Calculated properties

tetragonal BaScMgPt2 (space group I-4m2)
functional: r2SCAN
density of states at the Fermi energy including spin-orbit interaction: 0.46 per eV per atom

orthorhombic Sr2Pd6BiP (space group Pmmn)
functional: r2SCAN
density of states at the Fermi energy including spin-orbit interaction: 0.28 per eV per atom

AgBiNiTe3 (space group Pnma)
functional: r2SCAN+rVV10
density of states at the Fermi energy including spin-orbit interaction: 0.29 per eV per atom

Y6SnSi2 (space group Immm)
functional: r2SCAN
density of states at the Fermi energy including spin-orbit interaction: 0.50 per eV per atom

orthorhombic TaMn2Co3 (space group Cmmm)
functional: r2SCAN
density of states at the Fermi energy including spin-orbit interaction: 0.32 per eV per atom
E_coh (SOC): 4.89 eV per atom

La2Au4Al3 (space group Cmce)
functional: r2SCAN
density of states at the Fermi energy including spin-orbit interaction: 0.48 per eV per atom

monoclinic Au3GaSn (space group P21/m)
functional: r2SCAN
density of states at the Fermi energy including spin-orbit interaction: 0.34 per eV per atom

Pt3In2Sb (space group Cmcm)
functional: r2SCAN
density of states at the Fermi energy including spin-orbit interaction: 0.39 per eV per atom

trigonal Li3AmAs2 (space group P-3m1)
functional: r2SCAN
density of states at the Fermi energy including spin-orbit interaction: 0.47 per eV per atom

trigonal MgTa3Fe8 (space group P3m1)
functional: r2SCAN
density of states at the Fermi energy including spin-orbit interaction: 0.69 per eV per atom
E_coh (SOC): 5.12 eV per atom

Np4PuS5 (space group I4/m)
functional: r2SCAN
density of states at the Fermi energy including spin-orbit interaction: 0.76 per eV per atom

tetragonal MgPd14Sn (space group P4/mmm)
functional: r2SCAN
density of states at the Fermi energy including spin-orbit interaction: 1.03 per eV per atom

Re2Al (space group I4/mmm)
functional: r2SCAN
density of states at the Fermi energy including spin-orbit interaction: 0.47 per eV per atom

tetragonal Ac3Cu2CmO8 (space group P4mm)
functional: r2SCAN+U
density of states at the Fermi energy including spin-orbit interaction: 0.32 per eV per atom

orthorhombic ThHf2N4 (space group Cmcm)
functional: r2SCAN
density of states at the Fermi energy including spin-orbit interaction: 0.016 per eV per atom

orthorhombic La2Ir5B4 (space group Fmmm)
functional: r2SCAN
density of states at the Fermi energy including spin-orbit interaction: 0.28 per eV per atom
E_coh (SOC): 6.64 eV per atom